GGA-PBEsol predicts that Y2MnSe4 (space group Fd-3m) (remark: other calculations of this phase find no net moment) has a magnetic moment of 5.00 μB per formula unit. PBEsol+U predicts that UOS (space group P4/nmm) (remark: other calculations of this phase find no net moment) has a net moment of 2.00 μB per formula unit.